Q: What does r²SCAN+D3(BJ) give for tellurium(II) bromide (P42/mnm)?
A: The unit-cell volume is 254.1 Å³ and the number of formula units Z is 2.

Q: What does DFT-r2SCAN give for Ta4Ni2Pt3 (I4/mmm)?
A: The conventional cell volume (18 atoms) is 279.4 Å³ and the volume per atom is 15.52 Å³.

Q: What does RPBE give for Pt (Fm-3m)?
A: The cell volume V (4 atoms) is 63.83 Å³ and the volume per atom is 15.96 Å³.

Q: What does DFT-r2SCAN give for AuIn2GaO5 (C2/m)?
A: The unit cell volume is 488.2 Å³ and the number of atoms in the cell is 36.